Compound & Symmetry & Case & Method & Remark & Result \\
\hline
ordered SnS$_{0.4}$Te$_{0.6}$ & Cm & - & PBEsol & - & lowest Γ-point phonon frequency excluding acoustic modes (imaginary reported as negative) 15.14 cm^-1 \\
CaTlSbBr2Cl4 & C2 & - & r2SCAN & - & lowest Γ-point phonon frequency excluding acoustic modes (imaginary reported as negative) 22.79 cm^-1; average ε$_∞$ 3.522; n$_{avg}$ (long-wavelength limit, mean over directions) 1.877 \\
SrHfAu$_2$ & P4/mmm & on the lattice of SrHfPd2 & HISS & - & lowest Γ-point phonon frequency excluding acoustic modes (imaginary reported as negative) 79.31 cm^-1 \\
LiCaRuGa$_3$ & R3m & -0.75% biaxial strain in the (0001) plane & PET-OMAD-S (machine-learned potential) & - & lowest Γ-point phonon frequency excluding acoustic modes (imaginary reported as negative) 101.9 cm^-1 \\
NaAlAsH & P6$_3$mc & at 12 GPa & PBEsol & - & lowest Γ-point phonon frequency excluding acoustic modes (imaginary reported as negative) 93.26 cm^-1; average ε$_∞$ 7.307; n$_{avg}$ (long-wavelength limit, mean over directions) 2.703; linear birefringence (e-ray index minus o-ray index) -0.377 \\
BaRuAsO$_6$ & P312 & - & MACE-MPA-0 (machine-learned potential) & not the ground state & lowest Γ-point phonon frequency excluding acoustic modes (imaginary reported as negative) 84.50 cm^-1 \\
Al5P4Sb & Imm2 & - & PET-OMAD-S (machine-learned potential) & - & lowest Γ-point phonon frequency excluding acoustic modes (imaginary reported as negative) 68.99 cm^-1 \\
C$_2$N$_2$O$_6$Se$_2$ & C2/c & - & r2SCAN+D3(BJ)-ATM & - & lowest Γ-point phonon frequency excluding acoustic modes (imaginary reported as negative) 35.50 cm^-1; average ε$_∞$ 2.925; n$_{avg}$ (long-wavelength limit, mean over directions) 1.710 \\
V$_2$SiMoC$_4$ & P3m1 & -1.5% biaxial strain in the (0001) plane & PBEsol & - & lowest Γ-point phonon frequency excluding acoustic modes (imaginary reported as negative) 64.30 cm^-1 \\
MnAlGe & I4mm & - & PBEsol & - & lowest Γ-point phonon frequency excluding acoustic modes (imaginary reported as negative) 230.3 cm^-1 \\
SiGe$_4$C & P3m1 & - & LDA & - & lowest Γ-point phonon frequency excluding acoustic modes (imaginary reported as negative) 67.95 cm^-1 \\
TaTiCrRu & P4mm & - & MACE-MPA-0 (machine-learned potential) & - & lowest Γ-point phonon frequency excluding acoustic modes (imaginary reported as negative) 116.4 cm^-1 \\
Li$_3$ClI$_2$ & Imm2 & +0.75% biaxial strain in the (001) plane & r2SCAN & - & lowest Γ-point phonon frequency excluding acoustic modes (imaginary reported as negative) 46.95 cm^-1; average ε$_∞$ 2.895; n$_{avg}$ (long-wavelength limit, mean over directions) 1.701 \\
Mg$_3$VO$_4$ & P2/c & - & PET-OMat-S (machine-learned potential) & - & lowest Γ-point phonon frequency excluding acoustic modes (imaginary reported as negative) 228.0 cm^-1 \\
ordered In$_{0.25}$Al$_{0.75}$As & Pmm2 & - & PBEsol & - & lowest Γ-point phonon frequency excluding acoustic modes (imaginary reported as negative) 58.42 cm^-1 \\
Ba$_5$Ta$_4$O$_{15}$ & P$\bar{3}$m1 & +3% biaxial strain in the (0001) plane, other dimensions held & r2SCAN & - & lowest Γ-point phonon frequency excluding acoustic modes (imaginary reported as negative) 24.27 cm^-1; average ε$_∞$ 4.304; n$_{avg}$ (long-wavelength limit, mean over directions) 2.075; linear birefringence (e-ray index minus o-ray index) -0.133 \\
ZrIrLiAl & F$\bar{4}$3m & - & PBEsol & - & lowest Γ-point phonon frequency excluding acoustic modes (imaginary reported as negative) 157.2 cm^-1 \\
high-pressure clinoenstatite (MgSiO3) & C2/c & -0.75% biaxial strain in the (001) plane & PET-OMat-S (machine-learned potential) & - & lowest Γ-point phonon frequency excluding acoustic modes (imaginary reported as negative) 151.6 cm^-1 \\
TaAu5 & C2/m & at 9 GPa & EAM (force field) & doubtful: it relaxed to a cell whose proportions differ from the given one's by over 8% & lowest Γ-point phonon frequency excluding acoustic modes (imaginary reported as negative) 34.99 cm^-1 \\
HfW$_3$N$_4$ & C2/m & - & PET-MAD-S 1.6 (machine-learned potential) & - & lowest Γ-point phonon frequency excluding acoustic modes (imaginary reported as negative) 110.2 cm^-1 \\
EuMn$_2$P$_2$ & P$\bar{3}$m1 & - & r2SCAN & - & lowest Γ-point phonon frequency excluding acoustic modes (imaginary reported as negative) 121.1 cm^-1 \\
YNi$_4$Cu & F$\bar{4}$3m & - & r2SCAN & - & lowest Γ-point phonon frequency excluding acoustic modes (imaginary reported as negative) 108.3 cm^-1 \\
CO2 & Pbcn & at 8 GPa & rVV10 & - & lowest Γ-point phonon frequency excluding acoustic modes (imaginary reported as negative) -45.70 cm^-1 \\
CuAuZnSnSe$_4$ & I$\bar{4}$ & - & PBEsol & - & lowest Γ-point phonon frequency excluding acoustic modes (imaginary reported as negative) 23.96 cm^-1 \\